* KAl5S8 (C2/m, #12): HSE computed smallest valence-to-conduction band separation at the same k-point 3.47 eV, computed Eg^SOC 3.22 eV